Within HISS, ordered Si0.75Ge0.25O2 [P-4] (remark: doubtful: it includes the strain energy of another functional's geometry) is found to have an energy of mixing from SiO2 and GeO2 in the I-42d structure of 8.500 meV/atom.